DFT results

Compound, Space group, Case, Theory, Remark, Result
PdSiTe4, Cmc21, -, r2SCAN+rVV10, -, calculated band gap in the presence of spin-orbit coupling 0.00 eV
Fr1 Lu1 Se2(11-20) surface, "R-3m, no. 166", d_slab = 4.1 Å, DFT (PBEsol), -, CBM depth below vacuum 2.5 eV
Al2 In1 Sb3, "Cmc21, no. 36", -, r2SCAN meta-GGA, -, decomposition energy ΔEd (compound minus competing phases) 13 meV per atom
B1 Cu1 Mg1 Rh2, "P4/mmm, no. 123", -, r2SCAN meta-GGA, -, average Bader volume of Mg 5.7 Å^3; average Bader volume of Rh 19.7 Å^3; average Bader volume of Cu 13.2 Å^3; average Bader volume of B 6.7 Å^3
RbScO2, R-3m, "(10-14) surface, ending in O over RbSc, from the bulk band edges", HSE06 hybrid DFT, -, surface ionisation energy 4.5 eV
m-ZrO2, -, Ca–Al defect pair (Ca_{Zr}–Al_{Zr}), r2SCAN meta-GGA, -, Eb for (Al_{Zr}-Ca_{Zr})′′′ from Al_{Zr}′ + Ca_{Zr}′′ (> 0 is attractive) 0.00 eV
Li2CdNpF8, I-4, -, r2SCAN shifted to the HSE06 gap, -, no(589 nm) 1.54; index of refraction along c at a wavelength of 589 nm 1.57
Ir1 Mo1 Nb1 Pt1, "Pmmm, no. 47", -, r2SCAN meta-GGA, -, "plasma frequency 6.45 eV; rms Fermi velocity ⟨v_F²⟩^(1/2) 7.25 ×10⁵ m/s; ρ0λ product 9.03 ×10⁻¹⁶ Ω m²; lowest Drude plasma frequency 6.40 eV; ωp,max 6.48 eV; resistivity–mean free path product along the best axis 8.86 ×10⁻¹⁶ Ω m²"
Al2 Au2 Ba1, "I4/mmm, no. 139", -, r2SCAN meta-GGA, -, density of states at the Fermi level 0.53 per eV per atom
Cd4 S1 Se1 Te2, "I-42m, no. 121", H interstitial defect (H_{i}), HSE06 hybrid DFT, -, charge-state transition level (+1/0) referenced to the VBM 1.36 eV; donor ionization energy (+1/0) 0.01 eV
Lu1 O8 Si2 Ta1, "I-4m2, no. 119", "neutral O monovacancy (V_{O}) (site 2 of 2), 36 atoms per supercell, pure elements as reference", SevenNet-l3i5 (machine-learned potential), -, E_f 5.4 eV
Hf1 S1 Se1, "C2/m, no. 12", at 6 GPa, PET-OMat-S+D3(BJ) (machine-learned potential), -, mean atomic volume 21 Å³/atom
ordered Si0.5Ge0.5, "P-3m1, no. 164", -, r2SCAN meta-GGA, -, mean atomic volume 21 Å³/atom
Ag1 Ca1 Si2, "Cmcm, no. 63", -, r2SCAN meta-GGA, -, λ at the reflectance dip 490 nm; R at the reflectance dip 40 %
YAg2InS4, Imma, -, r2SCAN meta-GGA, -, number of electrons in occupied 4d states per Ag atom 9.9; DOS-weighted average of E − E_VBM over occupied Ag 4d states -2.96 eV; number of electrons in occupied 4d states per Y atom 1.7; number of electrons in occupied 5s states per In atom 0.9; DOS-weighted average of E − E_VBM over occupied In 5s states -6.17 eV; number of electrons in occupied 5p states per In atom 1.5
ZnFeGaO4, Imma, -, HSE06 hybrid DFT, -, calculated E_gap 3.0 eV
ordered CdS0.2Te0.8, "I-4m2, no. 119", -, PET-OMAD-S (machine-learned potential), -, mean atomic volume 32 Å³/atom
Cu2 V3, "I4/mmm, no. 139", at 9 GPa, DFT (PBEsol), -, lowest optical phonon frequency at Γ (imaginary shown as negative) 161.3 cm-1
In2 O7 V2, "P-1, no. 2", -, r2SCAN+U, -, mass density 5.01 g/cc
Ag1 Br4 Cl1, "P-1, no. 2", -, HSE06 hybrid DFT, -, calculated E_gap 2.3 eV
Cl6 Mg2 Sn1, "P-31m, no. 162", -, r2SCAN+rVV10 shifted to the HSE06 gap, -, direct-transition absorption onset at α = 1 × 10⁴ cm⁻¹ 4.47 eV; calculated offset of the absorption onset above the band gap 0.04 eV; direct-transition absorption onset at α = 10 × 10⁴ cm⁻¹ 4.58 eV; coefficient of direct absorption for 589 nm light 0.00 per μm; ideal solar conversion efficiency of a 0.5 micron thick PV cell without phonon-assisted absorption 0.0 %
Cd1 Pb2 S2 Se2 Sn1, "Pm, no. 6", -, DFT-LDA, doubtful: it includes the strain energy of another functional's geometry, formation energy from the elements -0.6 eV per atom
CrSbS4, C2/m, -, HSE06 hybrid DFT, -, optical permittivity ε_opt 7.64; n 2.76; Δn 0.777; sub-bandgap reflectance 0.220; electronic polarisability 20.8 Å³ per formula unit
antifluorite K2PtCl6, Fm-3m, "interstitial Pt, in equilibrium with the phases into which the crystal would decompose", r2SCAN+rVV10 with HSE06 band edges, further charges may be stable, "formation energy (charge +4, Fermi level at VBM) -2.29 eV; formation energy (charge +3, Fermi level at VBM) -1.75 eV; formation energy (charge +2, Fermi level at VBM) -1.37 eV; formation energy (charge +1, Fermi level at VBM) 0.16 eV; formation energy (charge 0, Fermi level at VBM) 2.12 eV; formation energy (charge -1, Fermi level at VBM) 4.49 eV"